- (10$\bar{1}$0)-oriented Ti$_3$N surface (No. 167), top layer Ti$_3$N, then Ti$_3$N: r²SCAN surface energy 2.5 J/m2